Sn8Pd3Mg4 in P-4m2
functional: r²SCAN
DOS(E_F): 0.43 per eV per atom

NiFe3 in I4/mmm
functional: r²SCAN
imaginary part of the interband dielectric function at 0.5 eV: 43
imaginary part of the interband dielectric function at 0.75 eV: 28
imaginary part of the interband dielectric function at 1 eV: 22
imaginary part of the interband dielectric function at 1.25 eV: 21
imaginary part of the interband dielectric function at 1.5 eV: 20
imaginary part of the interband dielectric function at 2 eV: 19

face-centered cubic Tl
functional: r²SCAN
C11: 31.9 GPa
C12: 32.9 GPa
C44: 7.9 GPa

Y2S2BrI in Pmm2
functional: rVV10
lowest ω_opt(Γ) (< 0 if imaginary): 42.66 1/cm

Sr2CuI6 in C2/m
functional: DFT-LDA
remark: doubtful: it includes the strain energy of another functional's geometry
formation enthalpy: -1.46 eV per atom

Ti3O3N2 in Cm, valence-band holes
functional: r²SCAN + spin-orbit coupling
Seebeck coefficient at 600 K and a carrier concentration of 1e+18 cm⁻³: 776 uV/K
Seebeck coefficient at 600 K and a carrier concentration of 1e+19 cm⁻³: 578 uV/K
Seebeck coefficient at 600 K and a carrier concentration of 1e+20 cm⁻³: 381 uV/K
Seebeck coefficient at 600 K and a carrier concentration of 1e+21 cm⁻³: 201 uV/K

La4AsP2 in Cmcm
functional: r²SCAN+rVV10
NN La–P separation: 2.86 Å
NN La–As separation: 3.02 Å

CdZnSrF6 in P312
functional: r²SCAN
mean atomic volume: 15.4 Å^3/atom

CdCu2SiSe3S in Cm, N atom occupying a Se lattice site (NSe), 4b (0.13 0.22 0.75), allowed μ_i giving the lowest defect E_form
functional: r²SCAN with HSE06 band edges
remark: further charges may be stable
formation energy for E_F in the middle of the band gap: 2.72 eV

Pd2Mg3Ba in Cmcm
functional: r²SCAN
Fermi-level DOS projected onto Ba 5d orbitals (per eV per Ba atom): 1.39
Fermi-level DOS projected onto Pd 4d orbitals (per eV per Pd atom): 0.13

Ni2Ta11Se8 in Pnnm
functional: r²SCAN
electric field gradient V_zz at Ni: -2.33 ×10²¹ V/m²
electric field gradient asymmetry η at the nickel nucleus: 0.59
absolute value of eQV_zz/h at the nickel nucleus: 9.11 MHz
max. NQR freq. (Ni): 4.81 MHz

PuMnZn2O6 in C2/c
functional: r²SCAN+U
electric field gradient V_zz at Zn: 1.49 ×10²¹ V/m²
electric field gradient asymmetry η at the zinc nucleus: 0.60
absolute value of eQV_zz/h at the zinc nucleus: 4.41 MHz
max. NQR freq. (Zn): 1.25 MHz
electric field gradient V_zz at Mn: 4.86 ×10²¹ V/m²
electric field gradient asymmetry η at the manganese nucleus: 0.15

Sc6AsTe3Se2 in C2/m
functional: r²SCAN
reflectance trough wavelength: 510 nm
reflectivity at the dip wavelength: 23 %

BeCsPO4 in Pnma, n-type conduction
functional: HSE06 + spin-orbit coupling
Seebeck coefficient at 900 K and a carrier concentration of 1e+18 cm⁻³: -542 uV/K
Seebeck coefficient at 900 K and a carrier concentration of 1e+19 cm⁻³: -345 uV/K
Seebeck coefficient at 900 K and a carrier concentration of 1e+20 cm⁻³: -163 uV/K

MoMg3O6 in R3
functional: r²SCAN+rVV10
mean atomic volume: 10.3 Å^3/atom

AuGeAs in P3m1
functional: GGA-PBEsol
lowest ω_opt(Γ) (< 0 if imaginary): 108.8 1/cm

chalcopyrite CdGeP2 in I-42d, +4.5% biaxial strain in the (001) plane, other dimensions held
functional: M06-SX
computed E_g: 1.12 eV
experiment: CdGeP2 (chalcopyrite, I-42d): band gap 1.72 eV (300 K, direct, undoped)

Ca5InAl5 in P-6m2
functional: r²SCAN
electric field gradient V_zz at In: 7.95 ×10²¹ V/m²
electric field gradient asymmetry η at the indium nucleus: 0.00
absolute value of eQV_zz/h at the indium nucleus: 148 MHz
max. NQR freq. (In): 24.7 MHz

KGaO2 in Pbca
functional: derived from HSE06, and from the study of self-trapping (r²SCAN, with the carrier's self-interaction removed), with any spin-orbit correction
computed conduction band minimum relative to the small hole polaron level, with any spin-orbit correction to E_g: 2.97 eV

brownmillerite Fe2Sr2O5 in Ima2, for T = 300 K
functional: r²SCAN+U
50% thermal conductivity accumulation frequency: 51 1/cm
90% thermal conductivity accumulation frequency: 341 1/cm

Hf2PdGe2 in P4/mbm, (100) surface, 9.8 Å film
functional: HSE12
remark: doubtful: it includes the strain energy of another functional's geometry
surface energy σ: 1.96 J/m2

Rb4HCl3 in Pm-3m
functional: r²SCAN
aggregate compressional wave velocity V_P: 3.183 km/s
transverse sound velocity v_t of the polycrystalline aggregate: 1.769 km/s
Debye temperature derived from elastic moduli: 179.4 K

Al2FePu in Cmcm
functional: r²SCAN
D_calc: 8.46 g cm⁻³
signed distance to the hull of all other phases (positive above): 43 meV atom⁻¹
cohesive energy per atom: 4.10 eV per atom
density of states at the Fermi energy: 0.40 per eV per atom

W2InLiO8 in C2/c
functional: r²SCAN shifted to the HSE06 gap
RI (long-wavelength limit): 2.13
ε_inf: 4.53
589 nm refractive index: 2.19
birefringence Δn at long wavelengths: 0.093
birefringence value (Δn) at λ = 589 nm: 0.101
Abbe value: 28

ReYSr2O6 double perovskite
functional: r²SCAN
energy above the ground-state hull: 19 meV atom⁻¹
cohesive energy per atom: 6.13 eV per atom
D_calc: 6.55 g cm⁻³
ΔE_f with SOC: -2.900 eV per atom

CdCO2I2 in P21/c
functional: r²SCAN+rVV10
formation enthalpy: -1.02 eV per atom

GaRbCl4 in Pnma
functional: r²SCAN+rVV10
first-order pressure coefficient of the electronic gap: 44.2 meV/GPa
computed hydrostatic deformation potential of the gap (dE_g/dlnV): -0.66 eV
computed logarithmic volume derivative of the minimum direct bandgap: -0.74 eV
B: 14.9 GPa

Ga5RuNi4 in P4/mmm, Ru-99 Moessbauer spectrometry
functional: r²SCAN
Ru Mössbauer isomer shift with respect to ruthenium metal: -0.58 mm/s
electric quadrupole interaction parameter eQV_zz for ruthenium: 0.32 mm/s
electric field gradient V_zz at Ru: 4.19 ×10²¹ V/m²
electric field gradient asymmetry η at the ruthenium nucleus: 0.00

MnRu2 in P-3m1
functional: TM
remark: not the ground state
average DOS within approximately ±0.2 eV of the Fermi level: 1.095 states/eV per atom
average Fermi velocity: 3.575 10⁵ m/s
spin polarization near E_F: -7.03 %
largest local spin magnetic moment μ_spin: 2.789 Bohr magnetons

Pd4Mo in I4/m, biaxial ε_∥ = +1%, (001) plane
functional: MEAM (force field)
lowest ω_opt(Γ) (< 0 if imaginary): 118.3 1/cm

NiPt3B2 in Pm
functional: r²SCAN
formation enthalpy: -0.25 eV per atom

defect stannite In2HgTe4
functional: r²SCAN0
computed E_g: 2.08 eV
experiment: band gap 0.9 eV (defect stannite, single crystal, 300 K, direct, E perpendicular to c, electroreflectance)